compound	space group	system	method	remark	result
largely disordered Pb$_{3}$Cd on a-ZrO$_{2}$, interfacial oxygen 2 nm⁻²	-	-	r2SCAN with HSE06 band edges	a learned potential made the glass; doubtful	barrier height Φ$_{Bp}$ 3.356 eV
K$_{3}$Ag$_{3}$Sb$_{2}$	R$\bar{3}$m, No. 166	neutral interstitial K (K$_{\mathrm{i}}$), 32-atom cell	r2SCAN meta-GGA	-	largest atomic shift in the host crystal 1.490 Å
BaAg$_{2}$GaS$_{4}$	I$\bar{4}$2m, No. 121	-	WC	-	density of states within about 0.2 eV of the Fermi energy 0.395 states/eV per atom
Ti$_{3}$VRh$_{2}$Pt$_{2}$	Fmmm, No. 69	-	HSE06 hybrid DFT	not the ground state; doubtful	theoretical band gap 0.0 eV
AgNO$_{3}$	Pbca, No. 61	conduction-band electrons	r2SCAN + spin-orbit coupling	-	thermopower S with 1e+18 carriers/cm³ at room temperature -539 uV/K; thermopower S with 1e+19 carriers/cm³ at room temperature -343 uV/K; thermopower S with 1e+20 carriers/cm³ at room temperature -162 uV/K; thermopower S with 1e+21 carriers/cm³ at room temperature -57 uV/K
ZrAuTl	P4/nmm, No. 129	-	the relaxation of a second structure type (r2SCAN)	-	change in DFT band gap on transformation to the ZrBeSi-type structure 0.00 eV; relative volume change on going to the ZrBeSi-type phase -4.4 %
Na$_{2}$CrNpO$_{6}$	P2$_{1}$/c, No. 14	-	r2SCAN meta-GGA	-	volume per atom 12 Å³/atom
CaIr$_{2}$Ga$_{9}$	P6/mmm, No. 191	-	r2SCAN meta-GGA	-	ρ × λ (worst axis) 38.8 ×10⁻¹⁶ Ω m²